Computed values

Task: estimate the r²SCAN result for NaCa2C3H (P4/mbm, no. 127).
Answer: electron effective mass m_n* (density of states) 2.2 m0, effective density of states for electrons at room temperature 8.2e+19 per cm³, gap to the next-higher conduction band 0.21 eV, effective mass of a hole (m*_h) 0.64 m0, m_dh* 0.71 m0 and effective density of states in the valence band at room temperature 1.5e+19 per cm³

Task: estimate the r2SCAN+rVV10 result for C10H12O4 (P2_1, no. 4).
Answer: electron effective mass m_n* (density of states) 20 m0, effective density of states for electrons at room temperature 2.2e+21 per cm³, gap to the next-higher conduction band 0.00 eV, effective mass of a hole (m*_h) 9.4 m0, m_dh* 12 m0 and effective density of states in the valence band at room temperature 1e+21 per cm³